According to GGA-PBEsol, HfTa2Fe3 [P4/mmm] has a density of states within about 0.2 eV of the Fermi level of 0.744 states/eV per atom, a spin polarisation near the Fermi level of 66.88 %, a largest spin moment on one atom of 0.970 μB, a magnetocrystalline anisotropy (positive for an easy axis) of 0.041 meV/atom, a magnetocrystalline anisotropy per volume (positive for an easy axis) of 0.466 MJ/m³ and an orbital moment of the most magnetic element of 0.025 μB.
At the MS-B86bl level, Rh5CuGa4 [P4/mmm] shows a density of states within about 0.2 eV of the Fermi level of 0.331 states/eV per atom.
According to r²SCAN+SOC, NiAs-type NbS [P63/mmc] (-1% uniaxial strain along [1-100]) has a density of states within about 0.2 eV of the Fermi level of 0.644 states/eV per atom, a mean Fermi velocity of 5.371 10⁵ m/s, an energy relative to the unstrained cell of 0.809 meV/atom and a uniaxial stress, positive in tension of -1.665 GPa.
At the r²SCAN+D3(BJ) level, a (100)-oriented surface of rhodium zinc antimonide Rh$_4$Zn$_3$Sb [I4/mmm, tetragonal] (film 8.6 angstroms in thickness) shows a density of states within about 0.2 eV of the Fermi level of 0.451 states/eV per atom.
At the MN15-L level, Ti$_2$Ru intermetallic [P4/mmm, tetragonal] shows a density of states within about 0.2 eV of the Fermi level of 0.779 states/eV per atom.
At the r²SCAN+D3(BJ)+SOC level, TaNbGe [Fmmm] (-1% uniaxial strain along [001]) shows a density of states within about 0.2 eV of the Fermi level of 0.543 states/eV per atom, an energy relative to the unstrained cell of 1.432 meV/atom and a uniaxial stress, positive in tension of -2.877 GPa.
According to rev-vdW-DF2, Ti$_2$S$_3$Se [Pm, monoclinic] has a density of states within about 0.2 eV of the Fermi level of 0.208 states/eV per atom.
According to rMS-RPBEl, delta-tungsten mononitride (shear strain of +1.8% between the [1$\bar{1}$00] and [11$\bar{2}$0] directions) has a density of states within about 0.2 eV of the Fermi level of 0.500 states/eV per atom, a mean Fermi velocity of 7.308 10⁵ m/s, an energy relative to the unstrained cell of 2.569 meV/atom and a shear stress of 4.393 GPa.
According to LDA, Zr$_3$Sc$_2$Zn intermetallic [P4/mmm, tetragonal] has a density of states within about 0.2 eV of the Fermi level of 1.060 states/eV per atom.
At the v2-sregTM level, the zinc gallium silicide ZnGa$_3$Si$_4$ [Imm2, orthorhombic] (same cell size and shape as ZnGa$_3$Al$_4$) shows a density of states within about 0.2 eV of the Fermi level of 0.388 states/eV per atom.
At the PBEsol+SOC level, NbTa$_3$C$_2$N$_2$ [Pmm2, orthorhombic] shows a density of states within about 0.2 eV of the Fermi level of 0.529 states/eV per atom.
At the HSE03+SOC level, V$_3$TiC$_2$P$_2$ [P3m1, trigonal] shows a density of states within about 0.2 eV of the Fermi level of 0.296 states/eV per atom.
At the GGA-PBEsol level, Nb$_5$Pd intermetallic [P4/mmm, tetragonal] shows a density of states within about 0.2 eV of the Fermi level of 1.067 states/eV per atom.
According to r²SCAN, the (001) surface of Ti2Nb3N5 [C2/m] (14.5 Å film) has a density of states within about 0.2 eV of the Fermi level of 0.370 states/eV per atom.
According to HSEsol, the yttrium zirconium niobium germanide YZrNb$_2$Ge$_2$ [P4mm, tetragonal] has a density of states within about 0.2 eV of the Fermi level of 0.525 states/eV per atom.
At the GGA-PBEsol level, the hafnium iridium nickel silicide HfIrNiSi$_2$ [Cccm, orthorhombic] (same cell size and shape as HfCoNiSi$_2$) shows a density of states within about 0.2 eV of the Fermi level of 0.362 states/eV per atom.
At the WC level, CrFe$_3$ intermetallic [R$\bar{3}$m, rhombohedral] shows a density of states within about 0.2 eV of the Fermi level of 1.139 states/eV per atom, a mean Fermi velocity of 3.027 10⁵ m/s, a spin polarisation near the Fermi level of 21.89 % and a largest spin moment on one atom of 1.973 μB.
At the GGA-PBEsol level, La2NiCu [Amm2] (on the lattice of La2PdCu) shows a density of states within about 0.2 eV of the Fermi level of 1.026 states/eV per atom and a mean Fermi velocity of 3.027 10⁵ m/s.
At the HSE level, ScAlRh$_2$ intermetallic [Fm$\bar{3}$m, cubic] (same cell size and shape as ScZrRh$_2$) shows a density of states within about 0.2 eV of the Fermi level of 0.137 states/eV per atom.
At the HSE level, Zr$_2$Ag$_2$Ga$_3$Sn intermetallic [Fmmm, orthorhombic] shows a density of states within about 0.2 eV of the Fermi level of 0.296 states/eV per atom.
According to GGA-PBEsol, the (110) surface of CaYAuSn [F-43m] (12.9 Å film) has a density of states within about 0.2 eV of the Fermi level of 0.405 states/eV per atom.
At the vdW-DF3-opt2 level, In3BN4 [P-43m] (at 6 GPa) shows a density of states within about 0.2 eV of the Fermi level of 0.043 states/eV per atom.
According to SCAN+rVV10, GeBiS [C2/m] has a density of states within about 0.2 eV of the Fermi level of 0.163 states/eV per atom.
According to r²SCAN-L, Pd$_4$GeSi [P4/mmm, tetragonal] has a density of states within about 0.2 eV of the Fermi level of 0.346 states/eV per atom.